Simulation summary

We ran r2SCAN+U shifted to the HSE06 gap on Li7Mn5O12 in No. 2 and found that its onset of direct absorption at 1 per μm is 2.91 eV, its calculated onset above band gap is 0.06 eV, its onset of direct absorption at 10 per μm is 4.36 eV, its direct absorption at 589 nm is 0.00 per μm and its efficiency of an ideal solar cell 0.5 μm thick by direct absorption is 5.3 %.
We ran r2SCAN+rVV10 shifted to the HSE06 gap on (NH4)2C4O4 in No. 14 and found that its onset of direct absorption at 1 per μm is 4.43 eV, its calculated onset above band gap is 0.24 eV, its onset of direct absorption at 10 per μm is 4.64 eV, its direct absorption at 589 nm is 0.00 per μm and its efficiency of an ideal solar cell 0.5 μm thick by direct absorption is 0.0 %.
We ran r2SCAN+rVV10 shifted to the HSE06 gap on C2H8ClNS in No. 14 and found that its onset of direct absorption at 1 per μm is 6.00 eV, its calculated onset above band gap is 0.01 eV, its onset of direct absorption at 10 per μm is 6.92 eV, its direct absorption at 589 nm is 0.00 per μm and its efficiency of an ideal solar cell 0.5 μm thick by direct absorption is 0.0 %.
When Li2MgTiO4 in I-4m2 is calculated with r2SCAN shifted to the HSE06 gap, the onset of direct absorption at 1 per μm is 4.32 eV, the calculated onset above band gap is 0.84 eV, the onset of direct absorption at 10 per μm is 4.85 eV, the direct absorption at 589 nm is 0.00 per μm and the efficiency of an ideal solar cell 0.5 μm thick by direct absorption is 0.1 %.
When CdCl6GeLi2 in No. 146 is calculated with r2SCAN shifted to the HSE06 gap, the onset of direct absorption at 1 per μm is 4.35 eV, the calculated onset above band gap is 0.25 eV, the onset of direct absorption at 10 per μm is 4.37 eV, the direct absorption at 589 nm is 0.00 per μm and the efficiency of an ideal solar cell 0.5 μm thick by direct absorption is 0.0 %.
When CsGeI6Y in No. 149 is calculated with r2SCAN+rVV10 shifted to the HSE06 gap, the onset of direct absorption at 1 per μm is 3.79 eV, the calculated onset above band gap is 0.01 eV, the onset of direct absorption at 10 per μm is 3.80 eV, the direct absorption at 589 nm is 0.00 per μm and the efficiency of an ideal solar cell 0.5 μm thick by direct absorption is 0.3 %.
We ran r2SCAN shifted to the HSE06 gap on MgZnTi2O6 in R3 and found that its onset of direct absorption at 1 per μm is 5.05 eV, its calculated onset above band gap is 0.08 eV, its onset of direct absorption at 10 per μm is 5.23 eV, its direct absorption at 589 nm is 0.00 per μm and its efficiency of an ideal solar cell 0.5 μm thick by direct absorption is 0.0 %.
We ran r2SCAN shifted to the HSE06 gap on AsCsO8P2 in No. 147 and found that its onset of direct absorption at 1 per μm is 5.73 eV, its calculated onset above band gap is 0.26 eV, its onset of direct absorption at 10 per μm is 5.87 eV, its direct absorption at 589 nm is 0.00 per μm and its efficiency of an ideal solar cell 0.5 μm thick by direct absorption is 0.0 %.
When Br2Cl5Mg2Rb3 in No. 139 is calculated with r2SCAN+rVV10 shifted to the HSE06 gap, the onset of direct absorption at 1 per μm is 5.88 eV, the calculated onset above band gap is 0.16 eV, the onset of direct absorption at 10 per μm is 6.77 eV, the direct absorption at 589 nm is 0.00 per μm and the efficiency of an ideal solar cell 0.5 μm thick by direct absorption is 0.0 %.
We ran r2SCAN shifted to the HSE06 gap on Ca2O4Sn in No. 64 and found that its onset of direct absorption at 1 per μm is 4.86 eV, its calculated onset above band gap is 0.09 eV, its onset of direct absorption at 10 per μm is 5.71 eV, its direct absorption at 589 nm is 0.00 per μm and its efficiency of an ideal solar cell 0.5 μm thick by direct absorption is 0.0 %.
When Mg2FeO3 in Cm is calculated with r2SCAN+U shifted to the HSE06 gap, the onset of direct absorption at 1 per μm is 3.78 eV, the calculated onset above band gap is 0.41 eV, the onset of direct absorption at 10 per μm is 3.83 eV, the direct absorption at 589 nm is 0.00 per μm and the efficiency of an ideal solar cell 0.5 μm thick by direct absorption is 0.4 %.
We ran r2SCAN+rVV10 shifted to the HSE06 gap on Cl6KSb in No. 15 and found that its onset of direct absorption at 1 per μm is 3.52 eV, its calculated onset above band gap is 0.24 eV, its onset of direct absorption at 10 per μm is 3.79 eV, its direct absorption at 589 nm is 0.00 per μm and its efficiency of an ideal solar cell 0.5 μm thick by direct absorption is 1.2 %.
When C9H11NOS in P-1 is calculated with r2SCAN+rVV10 shifted to the HSE06 gap, the onset of direct absorption at 1 per μm is 3.99 eV, the calculated onset above band gap is 0.05 eV, the onset of direct absorption at 10 per μm is 3.99 eV, the direct absorption at 589 nm is 0.00 per μm and the efficiency of an ideal solar cell 0.5 μm thick by direct absorption is 0.0 %.
We ran r2SCAN+rVV10 shifted to the HSE06 gap on CaF8O2V2 in No. 12 and found that its onset of direct absorption at 1 per μm is 5.38 eV, its calculated onset above band gap is 0.13 eV, its onset of direct absorption at 10 per μm is 6.26 eV, its direct absorption at 589 nm is 0.00 per μm and its efficiency of an ideal solar cell 0.5 μm thick by direct absorption is 0.0 %.
When F7HfRb3 in No. 8 is calculated with r2SCAN shifted to the HSE06 gap, the onset of direct absorption at 1 per μm is 8.46 eV, the calculated onset above band gap is 0.41 eV, the onset of direct absorption at 10 per μm is 9.74 eV, the direct absorption at 589 nm is 0.00 per μm and the efficiency of an ideal solar cell 0.5 μm thick by direct absorption is 0.0 %.
When Al2Ga3La3O14Sn in No. 150 is calculated with r2SCAN shifted to the HSE06 gap, the onset of direct absorption at 1 per μm is 5.74 eV, the calculated onset above band gap is 0.21 eV, the onset of direct absorption at 10 per μm is 6.26 eV, the direct absorption at 589 nm is 0.00 per μm and the efficiency of an ideal solar cell 0.5 μm thick by direct absorption is 0.0 %.